Q: What does r2SCAN+rVV10 give for Rb3Ho2ErTe6 (space group C2/m)?
A: The unit-cell volume (Z = 2) is 869.0 Å³.

Task: estimate the r2SCAN+rVV10 result for PbSbTe$_3$ (space group P2$_1$/m).
Answer: cell volume 329.2 Å³ and number of atoms in the cell 10

Q: What does DFT (r2SCAN) give for LiLuScTaO6 (space group Pm)?
A: The conventional cell volume is 243.2 Å³ and the number of formula units Z is 2.

Task: estimate the DFT-PBE result for cubic K2PtBr6 (space group Fm-3m).
Answer: cell volume V (Z = 4) 1173 Å³

Q: What does HSE06+D3 give for FeO4 (space group I-42m)?
A: The cell volume V is 156.0 Å³ and the number of formula units Z is 2.

Q: What does PET-OMat-S (machine-learned potential) give for Y$_2$B (space group R$\bar{3}$m) (remark: doubtful: it relaxed to a cell whose proportions differ from the given one's by over 8%)?
A: The volume of the unit cell (hexagonal axes) is 233.5 Å³ and the number of atoms in the cell is 9.

Task: estimate the DFT (r2SCAN) result for La$_2$SnO$_2$S$_3$ (space group Cmc2$_1$).
Answer: volume of the unit cell 665.0 Å³ and number of formula units Z 4

Q: What does DFT (r2SCAN) give for cubic K$_2$SnI$_6$?
A: The unit cell volume (Z = 4) is 1572 Å³.